tetragonal K$_{3}$Mg$_{2}$H$_{7}$ (#139) was studied in r2SCAN, where its nearest neighbours (Mg–H) equals 1.99 Å and its nearest neighbours (K–H) equals 2.79 Å.
triclinic C$_{24}$H$_{12}$B$_{2}$N$_{4}$O$_{4}$ (#2) was studied in r2SCAN+rVV10, where its computed least direct gap equals 0.88 eV.
Conduction electrons in cubic Ba$_{2}$HfSnO$_{6}$ (#225) was studied in HSE06 + spin-orbit coupling, where its highest power factor over relaxation time (with a coefficient of at least 100 microvolt per K, 300 K) equals 2.5 ×10¹⁰ W/(m K² s) and its highest power factor over relaxation time (with a coefficient of at least 100 microvolt per K, 600 K) equals 24 ×10¹⁰ W/(m K² s).
Within HSE06, Mn3Fe2Ni2 (Imm2) (at 5 GPa) is found to have a density of states within about 0.2 eV of the Fermi level of 0.267 states/eV per atom, a spin polarisation near the Fermi level of -24.02 % and a largest spin moment on one atom of 3.703 μB.
Within r2SCAN, rhombohedral Rh$_{4}$CuGa$_{3}$ (#166) is found to have a mean Bader charge (Rh) of -0.56 e, a mean Bader charge (Cu) of 0.23 e and a mean Bader charge (Ga) of 0.67 e.
Within r2SCAN, rhombohedral MgZr$_{2}$(0001) surface (#166) (remark: on the Zr side of (0001), with the saddle 0.68 eV below the gas) is found to have a barrier to splitting gaseous H2O in r2SCAN of 0.00 eV.
monoclinic RbV$_{5}$Te$_{8}$ (#12) was studied in r2SCAN+rVV10, where its states at the Fermi level equals 0.36 per eV per atom.
triclinic PdSeBr$_{2}$ (#2) was studied in r2SCAN + spin-orbit coupling, where its valence spin splitting equals 0.00 meV, its valence spin splitting coefficient α equals 0.00 eV Å, its conduction spin splitting equals 0.00 meV and its conduction spin splitting coefficient α equals 0.00 eV Å.
N vacancy in MgAlGeN3 (P21) was studied in the study of a defect in HSE06 (with r2SCAN's lattice and size correction), where its defect's donor level by HSE06, below the conduction-band bottom equals 1.97 eV, its defect's acceptor level by HSE06, above the valence-band top equals 3.12 eV and its defect's deepest level by HSE06, from the nearer band edge equals 1.97 eV.
Within r2SCAN, SrCa2SbN (P4/mmm) (at 300 K) is found to have a lattice thermal conductivity (a) of 4.6 W/(m K), a lattice thermal conductivity (b) of 4.6 W/(m K) and a lattice thermal conductivity (c) of 3.5 W/(m K).
Within HSE06, monoclinic TeOF$_{2}$ (#4) is found to have an electronic permittivity of 3.13, a refractive index of 1.77, a birefringence of 0.043, a reflectance below the gap of 0.077 and an electronic polarisability of 5.79 Å³ per formula unit.
Within r2SCAN+rVV10, rhombohedral Sb$_{10}$Se$_{3}$ (#166) is found to have a bulk modulus of 39 GPa.
Within HSE06, an Al substitutional on Hf paired with a La substitutional on Hf in monoclinic hafnium oxide (#14) (remark: the host may rearrange around Al_Hf–La_Hf(+1); a lower state of Al_Hf–La_Hf(+1) may be missing; the host may rearrange around Al_Hf–La_Hf(0)) is found to have a transition level above valence band (+1/0) of 0.28 eV and a transition level below conduction band (+1/0) of 5.41 eV.
marcasite-type ruthenium dinitride (+4.5% [001] uniaxial strain) was studied in HSE06, where its computed band gap equals 0.00 eV.
rhombohedral Zn$_{2}$TiSnO$_{6}$ (#146) was studied in HSE06+BSE, where its binding energy of the lowest direct exciton equals 0.810 eV, its energy of the lowest bright exciton equals 4.068 eV and its refractive index at 589 nm with excitons equals 2.215.
orthorhombic KAg$_{3}$O$_{2}$ (#72) was studied in r2SCAN, where its mean Bader basin volume (K) equals 17.1 Å³, its mean Bader basin volume (Ag) equals 21.9 Å³ and its mean Bader basin volume (O) equals 12.9 Å³.